First-principles data

## Ag2Au8Al3 in Cmmm
r2SCAN results
energy above the convex hull: 87 meV atom⁻¹
cohesive energy of the solid: 3.54 eV per atom
density of states at the Fermi energy: 0.30 per eV per atom
bare Sommerfeld coefficient: 9.2 mJ/(mol K²)
mass density: 12.82 g/cm^3
ΔHf (incl. SOC): -0.174 eV per atom

## Ba3DyPu2O9 in P-3m1
r2SCAN results
energy above the convex hull: 23 meV atom⁻¹
density of states at the Fermi energy: 0.74 per eV per atom
bare Sommerfeld coefficient: 26.4 mJ/(mol K²)
mass density: 8.04 g/cm^3
total magnetic moment μ_tot excluding 4f electrons: 0.00 μB per formula unit

## TiTaWIr in F-43m
r2SCAN results
energy above the convex hull: 38 meV atom⁻¹
cohesive energy of the solid: 7.45 eV per atom
density of states at the Fermi energy: 0.21 per eV per atom
bare Sommerfeld coefficient: 1.92 mJ/(mol K²)
mass density: 15.91 g/cm^3
ΔHf (incl. SOC): -0.520 eV per atom

## RuPt2Al4 in R-3m
PBEsol+DMFT results
linear specific heat coefficient γ: 4.571 mJ/(mol K²)

## Zr6AuSb2 in P-62m
r2SCAN results
energy above the convex hull: 0.0 meV atom⁻¹
cohesive energy of the solid: 5.41 eV per atom
density of states at the Fermi energy: 0.61 per eV per atom
bare Sommerfeld coefficient: 12.96 mJ/(mol K²)
mass density: 8.17 g/cm^3
ΔHf (incl. SOC): -0.690 eV per atom

## Y3GaO6 in Cmc21
r2SCAN results
vibrational entropy S_vib at T = 50 K: 9 J/(mol K)
vibrational entropy S_vib at T = 100 K: 43 J/(mol K)
vibrational entropy S_vib at T = 200 K: 124 J/(mol K)
vibrational entropy S_vib at T = 298 K: 195 J/(mol K)
vibrational entropy S_vib at T = 600 K: 347 J/(mol K)
vibrational entropy S_vib at T = 1000 K: 469 J/(mol K)

## La8Sn5S in I-4
r2SCAN results
energy above the convex hull: 81 meV atom⁻¹
cohesive energy of the solid: 4.68 eV per atom
density of states at the Fermi energy: 0.65 per eV per atom
bare Sommerfeld coefficient: 21.6 mJ/(mol K²)
mass density: 6.31 g/cm^3
ΔHf (incl. SOC): -1.062 eV per atom

## Ru2HfSn in P4/mmm
r2SCAN results
energy above the convex hull: 67 meV atom⁻¹
cohesive energy of the solid: 6.17 eV per atom
density of states at the Fermi energy: 0.05 per eV per atom
bare Sommerfeld coefficient: 0.48 mJ/(mol K²)
mass density: 12.62 g/cm^3
ΔHf (incl. SOC): -0.618 eV per atom